First-principles data

formula, space group, case, method, remark, result
SnZnBaS4, No. 43, -, r²SCAN and r²SCAN+rVV10, -, high-frequency dielectric constant 4.92; ε_ion 3.61; index of refraction (n) 2.22; optical anisotropy Δn 0.214; normal-incidence reflectivity from ε_∞ 0.143; clamped-ion polarisability 25.1 Å³ per formula unit
CdAg2SiSeTe3, No. 8, "(100) biaxial strain, ε = -3.6%", hybrid DFT (HSE06), -, "computed E_g (direct) 1.170 eV; strain energy 18.38 meV atom⁻¹; average in-plane normal stress (+ tensile, − compressive) -2.637 GPa"
Y2Sc4Ge3O2, I4/mmm, -, DFT (r2SCAN), -, net spin moment 0.08 μ_B/atom
CuAu-type GaInP2, -, chromium substituting for gallium (Cr_Ga), r²SCAN with HSE06 band edges, -, zero-phonon line (ZPL) for hole capture at q = -1 0.96 eV; structural relaxation energy after a defect of charge -1 captures a hole 0.17 eV; average phonon energy for hole capture in charge state -1 29 meV; lower bound on the Huang–Rhys factor S for hole capture in charge state -1 5.8; classical activation energy for non-radiative capture of a hole by the defect with charge -1 0.95 eV; luminescence peak if a centre of charge -1 captures a hole radiatively 0.80 eV
NpPb2CsCl8, No. 2, -, r²SCAN+rVV10, -, formation energy from the elements -1.88 eV per atom
Co3Mg2As, No. 166, -, DFT (r2SCAN), -, logarithmic volume derivative of the magnetic moment 1.46; hydrostatic bulk modulus 119 GPa
Ta8Cr3O24, No. 25, -, r²SCAN+U, -, formation energy from the elements -2.97 eV per atom
C5H3NO5, C2/c, -, r²SCAN+rVV10, -, formation energy from the elements -0.42 eV per atom
PuMn2Ac3N6, No. 12, -, DFT (r2SCAN), -, formation energy from the elements -1.08 eV per atom
Co2Ni3Rh2, C2/m, -, DFT (r2SCAN), -, electronic density of states at the Fermi level N(E_F) 1.00 per eV per atom
Mg4Y5La, No. 123, -, DFT (r2SCAN), -, Drude plasma frequency 2.93 eV; √⟨v_F²⟩ 3.00 ×10⁵ m/s; λ × ρ_0 18.8 ×10⁻¹⁶ Ω m²; lowest free-carrier plasma energy 2.29 eV; Drude plasma energy (maximum over directions) 3.20 eV; ρ × λ (best axis) 16.1 ×10⁻¹⁶ Ω m²
MnAg3Br2F6, No. 12, -, r²SCAN+U, -, μ_0M_s 0.13 T; spin polarisation at the Fermi level 52 %
Sc5CaS6, No. 12, -, DFT (r2SCAN), -, real dielectric function ε_1(633 nm) -4.1; ε″(633 nm) 1.8
silicon tantalum oxynitride glass (Si0.65Ta0.35O1.835N0.227), -, -, hybrid DFT (HSE06), a learned potential made the glass, computed energy gap including band tails 3.859 eV
NpY2O6, No. 136, -, DFT (r2SCAN), -, energy above the convex hull 0.0 meV atom⁻¹; E_coh 6.85 eV per atom; mass per unit volume 6.44 g/cm³; formation energy per atom including spin-orbit coupling -3.585 eV per atom
Mg2GeSiN4, No. 7, "temperature: 600, bands: hse06, carriers: electrons, doping: 19", strained cells' stresses (r²SCAN), -, longitudinal (P-wave) modulus fed into AMSET 314 GPa
Al2SiTe, No. 122, -, r²SCAN with spin–orbit coupling, "The undoped crystal's own electrons and holes change the coefficient by 10 μV/K or more up to 10¹⁸ per cm³ at 900 K, and the second set's often at heavier doping and lower temperature too. Those values hang on the gap, and on giving electrons and holes the same relaxation time. r2SCAN usually makes a gap too narrow. HSE06 gives these bands a gap of 1.45 eV", "thermopower S (undoped, a direction, 600 K) -204 μV K⁻¹; thermopower S (undoped, a direction, 900 K) -138 μV K⁻¹; thermopower S (undoped, c direction, 600 K) 90 μV K⁻¹; thermopower S (undoped, c direction, 900 K) 112 μV K⁻¹"
half-Heusler CoVGe, -, -, r²SCAN shifted to the HSE06 gap, -, static index of refraction (electronic only) 4.66; high-frequency dielectric constant 21.7; 589 nm refractive index 7.60; direct absorption edge (α = 1 μm⁻¹) 2.13 eV; computed optical absorption onset relative to E_g 0.52 eV; direct absorption edge (α = 10 μm⁻¹) 2.19 eV
Ca3InP, C2/m, -, r²SCAN+rVV10, -, Drude plasma frequency 2.28 eV; √⟨v_F²⟩ 4.49 ×10⁵ m/s; λ × ρ_0 46.0 ×10⁻¹⁶ Ω m²; lowest free-carrier plasma energy 0.54 eV; Drude plasma energy (maximum over directions) 3.65 eV; ρ × λ (best axis) 18.0 ×10⁻¹⁶ Ω m²
Co2NbTi3, No. 123, -, DFT (r2SCAN), -, elastic modulus C33 199.4 GPa; elastic modulus C44 69.56 GPa; Poisson's ratio (Hill) 0.359; polycrystalline longitudinal sound velocity 5.954 km/s; polycrystalline shear wave velocity 2.789 km/s; θ_D from the mean sound velocity 384.2 K
Cu2HgSiSe3S, Cm, Cu vacancy, r²SCAN with HSE06 band edges, -, ε(0/−) − E_v 0.05 eV; E_c − ε(0/−) 1.03 eV
huntite-type erbium aluminium borate, -, -, DFT (r2SCAN), -, powder SHG coefficient 1.20 pm/V; max. d_SHG (all polarizations parallel) 1.73 pm/V; Miller coefficient 0.134 pm/V
TmTa5B12, Pmmm, -, isotropic Eliashberg theory in PBEsol, -, isotropic Eliashberg T_c 3.7 K
Sn3Rh, No. 64, -, DFT (r2SCAN), -, L* 82; CIELAB red-green coordinate a* 0.00; color parameter b* 1; C*_ab 1
FeSrBa2O6(1 0 0) surface, No. 87, slab thickness = 5.9 Å, DFT-PBEsol, -, maximum atom-resolved spin moment 1.552 Bohr magnetons
ZnMg5N4, No. 59, -, DFT (r2SCAN), -, average Bader volume of Mg 5.4 Å3; average Bader volume of Zn 11.7 Å3; average Bader volume of N 20.7 Å3
CuSrSeF, No. 129, "[110] axis strained by +2%, remaining dimensions unchanged", DFT-PBEsol, -, lowest Γ-point phonon frequency excluding acoustic modes (imaginary reported as negative) 37.25 1/cm
SnGeSi4, No. 119, "+2.4% shear, axes [110] and [001]", WC, -, strain energy 2.461 meV atom⁻¹; shear stress τ 1.421 GPa
AsCu3, Pm-3m, -, hybrid DFT (HSE06), -, computed E_g 0.00 eV
K2Te (dipotassium telluride), No. 225, -, hybrid DFT (HSE06), -, formation energy from the elements -1.15 eV per atom
InAlSb2, P-4m2, Sb on In's site, hybrid DFT (HSE06), further charges may be stable, ε(2+/+) − E_v 0.38 eV; E_c − ε(2+/+) 0.88 eV; ε(+/0) − E_v 0.74 eV; E_c − ε(+/0) 0.52 eV
Be0.933Ag0.067Se, No. 216, random solid solution, DFT (r2SCAN), -, ΔE_mix 24.8 meV atom⁻¹; interaction parameter Ω 0.796 eV per shared site; mass per unit volume 4.44 g/cm³; volume in excess of the Vegard's law prediction -0.1 %